DFT results

DFT-r2SCAN run on cubic Sr₃PbN [#221] finished: net moment = 0.48 μB/formula unit
r2SCAN+rVV10 run on tetragonal Bi₂CdO₂F₄ [#107] finished: net moment = 0.00 μB/formula unit
DFT-r2SCAN run on triclinic BaSiBi [#1] finished: net moment = 0.00 μB/formula unit
DFT-r2SCAN run on triclinic K₅Cr₈O₁₆ [#2] (remark: another spin order may be lower) finished: net moment = 21.00 μB/formula unit
r2SCAN+rVV10 run on Hf7TiO16 [P1] finished: net moment = 0.00 μB/formula unit
DFT-r2SCAN run on monoclinic InOsO₄ [#14] finished: net moment = 0.00 μB/formula unit
DFT-r2SCAN run on rhombohedral Co₄NiCu₂ [#166] (remark: another spin order may be lower) finished: net moment = 7.57 μB/formula unit
DFT-r2SCAN run on monoclinic Hf₅NbC₆ [#12] finished: net moment = 0.00 μB/formula unit
DFT-HSE06 run on rhombohedral K₂ZrAs₂O₆ [#166] finished: net moment = 0.00 μB/formula unit
r2SCAN+rVV10 run on triclinic USe₂I₂ [#2] finished: net moment = 0.00 μB/formula unit
DFT-HSE06 run on TaMn2Ga [P4/mmm] finished: net moment = 5.91 μB/formula unit
r2SCAN+rVV10 run on monoclinic Pb₇Sn₈NbTe₁₆ [#8] (remark: the magnetic order is undecided) finished: net moment = 3.00 μB/formula unit
HSEsol run on rhombohedral Li₅Te₂Br [#160] finished: net moment = 0.00 μB/formula unit
DFT-r2SCAN run on orthorhombic Y₂OsC₂ [#62] finished: net moment = 0.00 μB/formula unit
DFT-r2SCAN run on monoclinic Mo₂PdCu [#4] finished: net moment = 0.00 μB/formula unit
DFT-r2SCAN run on trigonal Ga₇Pb₂ [#162] finished: net moment = 0.00 μB/formula unit
DFT-r2SCAN run on orthorhombic KBi₂CuS₄ [#36] finished: net moment = 0.00 μB/formula unit
DFT-r2SCAN run on triclinic Sc₇Ti₂TaN₁₀ [#2] finished: net moment = 0.00 μB/formula unit
r2SCAN+rVV10 run on SnRu6Mo12Se24 [P-1] finished: net moment = 0.00 μB/formula unit
PBEsol+U run on Gd2Ir3Ga [R-3m] (remark: other calculations of this phase find no net moment) finished: net moment = 14.23 μB/formula unit
DFT-r2SCAN run on orthorhombic Cs₃Ag₂Pb₂Cl₉ [#64] finished: net moment = 0.00 μB/formula unit
DFT-r2SCAN run on monoclinic Ag₂In₈SbAs₆Te₃ [#5] finished: net moment = 0.00 μB/formula unit
r2SCAN+U run on monoclinic Na₂AgCrCl₆ [#14] finished: net moment = 3.0 μB/formula unit
SCAN run on CsIrF6 [R-3m] (remark: another spin order may be lower) finished: net moment = 2.0 μB/formula unit
DFT-PBEsol run on tetragonal Sc₁₁Ge₁₀ [#139] finished: net moment = 0.00 μB/formula unit
DFT-r2SCAN run on trigonal Ba₇Sr₂ [#162] finished: net moment = 0.00 μB/formula unit
DFT-r2SCAN run on monoclinic NaYGeSe₄ [#11] finished: net moment = 0.00 μB/formula unit
DFT-r2SCAN run on Li6Ge2O7 [P-1] finished: net moment = 0.00 μB/formula unit
DFT-r2SCAN run on orthorhombic Cd₂Ga₂O₅ [#61] finished: net moment = 0.00 μB/formula unit
DFT-PBE run on orthorhombic CsSrGe₂ [#59] finished: net moment = 0.00 μB/formula unit
MS-PBEl run on orthorhombic CaV₂O₄ [#62] (remark: other calculations of this phase find no net moment) finished: net moment = 4.00 μB/formula unit
r2SCAN+rVV10 run on cubic FeIr₃ [#221] (remark: not the ground state) finished: net moment = 3.61 μB/formula unit